DFT results

We ran our DFT code (r²SCAN) on GaAs with 10^17.8 zinc dopant atoms per cubic centimetre, synthesized at 850 °C with the anion share set to 1 and found that its log10 of the holes per cm³ is 17.72 and its supersaturation is -1.07 eV.

We ran VASP (PBEsol with hybrid band edges) on SiGe alloy (Ge fraction: 33%, dopant: Ga, doping level: 10^19.85/cm³, growth temperature: 900 °C) and found that its log10 of the holes per cm³ is 19.85, its log10 of the compensating charge per cm³ is 14.79, its log10 of the solubility per cm³ is 19.99 and its supersaturation is -0.0720 eV.

When Ga-doped 4H-SiC (N_Ga = 10^18 cm⁻³, T_growth = 1400 °C, anion share = 0.8) is calculated with VASP (PBEsol with hybrid band edges), the log10 of the holes per cm³ is 15.03, the log10 of the compensating charge per cm³ is 14.04 and the supersaturation is 0.227 eV.

We ran VASP (PBEsol) on magnesium-doped GaAs with a dopant concentration of 10^18.3 cm⁻³, annealed at 550 °C after growth at 720 °C, an anion share of 0.75 and a hydrogen partial pressure of 10^−1 bar and found that its log10 of the holes per cm³ is 18.30, its log10 of the compensating charge per cm³ is 14.55, its log10 of the solubility per cm³ is 19.52 and its supersaturation is -0.384 eV.

We ran VASP (PBEsol with hybrid band edges) on zinc-doped GaSb with a dopant concentration of 10^19.35 cm⁻³, annealed at 425 °C after growth at 425 °C, an anion share of 0.75 and a hydrogen partial pressure of 10^−1 bar and found that its log10 of the holes per cm³ is 19.35, its acceptor level is 0.0107 eV, its log10 of the compensating charge per cm³ is 14.05 and its supersaturation is -0.297 eV.

We ran HSE06 defect energies in mass action on MoTe2–15% MoSe2 solid solution with 10^19.4 cm⁻³ Nb doping, grown at 675 °C (anion share 0.1) and found that its log10 of the holes per cm³ is 18.78 and its supersaturation is -0.542 eV.

We ran VASP (PBEsol with hybrid band edges) on 10^20.29 cm⁻³ Ga-doped Ge after growth at 850 °C in 10^−1.5 bar of hydrogen followed by an anneal at 650 °C and found that its log10 of the holes per cm³ is 20.29, its acceptor level is 0.00817 eV, its log10 of the compensating charge per cm³ is 14.27 and its log10 of the solubility per cm³ is 20.63.

We ran VASP (PBEsol with hybrid band edges) on ZnTe with 10^20.7 phosphorus dopant atoms per cubic centimetre, synthesized at 1000 °C with the anion share set to 1 and found that its log10 of the holes per cm³ is 19.79, its log10 of the compensating charge per cm³ is 20.34, its log10 of the solubility per cm³ is 18.68 and its supersaturation is 0.758 eV.

We ran our DFT code (r²SCAN) on diamond (C), doped with 10^18 cm⁻³ B, grown at 1700 °C with 10^−1 bar of hydrogen, annealed at 700 °C (remark: hydrogen from H2 or its compound with the anion, whichever gives it the lower chemical potential) and found that its log10 of the holes per cm³ is 16.81, its log10 of the solubility per cm³ is 20.28 and its supersaturation is -1.81 eV.

When MoSe2, doped with 10^20.7 cm⁻³ Nb, grown at 1100 °C with anion share 0.72 and 10^−4 bar of hydrogen, annealed at 675 °C is calculated with our DFT code (r²SCAN), the log10 of the holes per cm³ is 20.70, the log10 of the solubility per cm³ is 21.01 and the supersaturation is -0.214 eV.

When 10^19.5 cm⁻³ B-doped Si after growth at 1200 °C in 10^−2 bar of hydrogen followed by an anneal at 475 °C is calculated with HSE (25% exact exchange in Si, 33% in Ge) defect energies with mass action, the log10 of the holes per cm³ is 19.50, the log10 of the solubility per cm³ is 19.68 and the supersaturation is -0.0864 eV.

When GaP with 50% InP, doped with 10^18.3 cm⁻³ Mg, grown at 1000 °C with anion share 0.9 and 10^−1 bar of hydrogen, annealed at 550 °C is calculated with our DFT code (r²SCAN), the log10 of the holes per cm³ is 18.20, the acceptor level is 0.0362 eV, the log10 of the compensating charge per cm³ is 15.47, the log10 of the solubility per cm³ is 18.78 and the supersaturation is -0.187 eV.